DFT results

At the r²SCAN+rVV10 level, amorphous Si0.8Al0.2O0.407N0.996 (remark: a learned potential made the glass) shows a harmonic phonon specific heat at 500 K of 0.967 kJ/(kg K) and a harmonic phonon specific heat at 600 K of 1.04 kJ/(kg K).
According to r²SCAN+rVV10, amorphous 67.5SiO2–25.8B2O3–6.6P2O5 (mol%) (remark: a learned potential made the glass) has a harmonic phonon specific heat at 100 K of 0.288 kJ/(kg K), a harmonic phonon specific heat at 150 K of 0.437 kJ/(kg K), a harmonic phonon specific heat at 200 K of 0.566 kJ/(kg K), a harmonic phonon specific heat at 250 K of 0.678 kJ/(kg K), a harmonic phonon specific heat at 300 K of 0.775 kJ/(kg K) and a harmonic phonon specific heat at 400 K of 0.929 kJ/(kg K).
According to r²SCAN+rVV10, amorphous LaAlO3 (remark: a learned potential made the glass) has a harmonic phonon specific heat at 500 K of 0.516 kJ/(kg K) and a harmonic phonon specific heat at 600 K of 0.534 kJ/(kg K).
At the r²SCAN+rVV10 level, amorphous 38.9In2O3–27.8SnO2–26.4MgO–6.9SiO2 (mol%) (remark: a learned potential made the glass) shows a harmonic phonon specific heat at 100 K of 0.172 kJ/(kg K), a harmonic phonon specific heat at 150 K of 0.257 kJ/(kg K), a harmonic phonon specific heat at 200 K of 0.324 kJ/(kg K), a harmonic phonon specific heat at 250 K of 0.373 kJ/(kg K), a harmonic phonon specific heat at 300 K of 0.408 kJ/(kg K) and a harmonic phonon specific heat at 400 K of 0.453 kJ/(kg K).
According to r²SCAN, amorphous Fe54Co18Ta18B10 (remark: a learned potential made the glass) has a harmonic phonon specific heat at 500 K of 0.321 kJ/(kg K) and a harmonic phonon specific heat at 600 K of 0.325 kJ/(kg K).
According to r²SCAN, amorphous W70N30 (remark: a learned potential made the glass) has a harmonic phonon specific heat at 100 K of 0.0977 kJ/(kg K), a harmonic phonon specific heat at 150 K of 0.123 kJ/(kg K), a harmonic phonon specific heat at 200 K of 0.139 kJ/(kg K), a harmonic phonon specific heat at 250 K of 0.151 kJ/(kg K), a harmonic phonon specific heat at 300 K of 0.159 kJ/(kg K) and a harmonic phonon specific heat at 400 K of 0.170 kJ/(kg K).
At the r²SCAN+rVV10 level, amorphous Sb43Ge11Se25Te21 (remark: a learned potential made the glass) shows a harmonic phonon specific heat at 100 K of 0.185 kJ/(kg K), a harmonic phonon specific heat at 150 K of 0.208 kJ/(kg K), a harmonic phonon specific heat at 200 K of 0.218 kJ/(kg K), a harmonic phonon specific heat at 250 K of 0.223 kJ/(kg K), a harmonic phonon specific heat at 300 K of 0.226 kJ/(kg K) and a harmonic phonon specific heat at 400 K of 0.229 kJ/(kg K).
At the r²SCAN+rVV10 level, amorphous 71.8SiO2–16B2O3–6.4P2O5–5.8Li2O (mol%) (remark: a learned potential made the glass; the cells have voids) shows a harmonic phonon specific heat at 100 K of 0.290 kJ/(kg K), a harmonic phonon specific heat at 150 K of 0.445 kJ/(kg K), a harmonic phonon specific heat at 200 K of 0.578 kJ/(kg K), a harmonic phonon specific heat at 250 K of 0.692 kJ/(kg K), a harmonic phonon specific heat at 300 K of 0.789 kJ/(kg K) and a harmonic phonon specific heat at 400 K of 0.941 kJ/(kg K).
At the r²SCAN+rVV10 level, amorphous Ge44Sb14Se29Te13 (remark: a learned potential made the glass) shows a harmonic phonon specific heat at 500 K of 0.277 kJ/(kg K) and a harmonic phonon specific heat at 600 K of 0.279 kJ/(kg K).
According to r²SCAN+rVV10, amorphous Si92H8 (2.414 g/cm3) (remark: a learned potential made the glass) has a harmonic phonon specific heat at 500 K of 0.856 kJ/(kg K) and a harmonic phonon specific heat at 600 K of 0.882 kJ/(kg K).
According to r²SCAN+rVV10, amorphous Si0.91Ca0.09O1.586N0.216 (remark: a learned potential made the glass; the cells have voids) has a harmonic phonon specific heat at 500 K of 0.955 kJ/(kg K) and a harmonic phonon specific heat at 600 K of 1.02 kJ/(kg K).
At the r²SCAN level, amorphous Mo61Cu23Al16 (remark: a learned potential made the glass; some cells are partly ordered) shows a harmonic phonon specific heat at 100 K of 0.188 kJ/(kg K), a harmonic phonon specific heat at 150 K of 0.245 kJ/(kg K), a harmonic phonon specific heat at 200 K of 0.274 kJ/(kg K), a harmonic phonon specific heat at 250 K of 0.289 kJ/(kg K), a harmonic phonon specific heat at 300 K of 0.298 kJ/(kg K) and a harmonic phonon specific heat at 400 K of 0.308 kJ/(kg K).